- Al<sub>2</sub>H<sub>5</sub>F (#5): PET-OMAD-S (machine-learned potential) cell volume 141.1 Å³, number of atoms in the cell 16, volume per atom 8.820 Å³
- CdMgAl<sub>4</sub>O<sub>8</sub> (#216): SevenNet-0 (machine-learned potential) cell volume 577.4 Å³, number of formula units Z 4
- Sb2AsSe2 (C2/m): r²SCAN+D4 cell volume (Z = 4) 536.0 Å³
- ZnTiO3 (Pnma): MACE-MPA-0 (machine-learned potential) cell volume 205.2 Å³, number of atoms in the cell 20
- BiSbSeTe<sub>2</sub> (#160): PBEsol+D3 cell volume (hexagonal axes, 15 atoms) 443.8 Å³
- YPt2In (P21/m): r2SCAN meta-GGA cell volume 161.6 Å³, number of atoms in the cell 8
- Y<sub>2</sub>RhZn (#123): DFT (PBEsol) cell volume 82.16 Å³, number of formula units Z 1
- Ta3CN2 (Ima2): DFT (PBEsol) cell volume 275.6 Å³, number of atoms in the cell 24, volume per atom 11.48 Å³
- Dy<sub>4</sub>CoCd (#216): r2SCAN meta-GGA cell volume 2368 Å³, number of formula units Z 16
- CdNi<sub>2</sub>O<sub>4</sub> (#227): DFT (PBEsol) cell volume 602.7 Å³, number of atoms in the cell 56
- Nb<sub>2</sub>WMo (#47): DFT (PBEsol) cell volume 65.35 Å³, number of formula units Z 1
- MoN (#194): PET-MAD-S 1.6 (machine-learned potential) cell volume (Z = 4) 80.01 Å³, volume per atom 10.00 Å³
- BaAl<sub>2</sub>PbO<sub>6</sub> (#148): r²SCAN+D3(BJ) cell volume (hexagonal axes, 30 atoms) 444.8 Å³, volume per atom 14.83 Å³
- Ti<sub>2</sub>NiH<sub>2</sub> (#139): r2SCAN meta-GGA cell volume 96.40 Å³, number of formula units Z 2
- Tl<sub>2</sub>CdTe<sub>2</sub> (#72): r²SCANh cell volume (20 atoms) 726.2 Å³
- CdZnSeTe (#160): PET-OMAD-S (machine-learned potential) cell volume (hexagonal axes) 336.4 Å³, number of atoms in the cell 12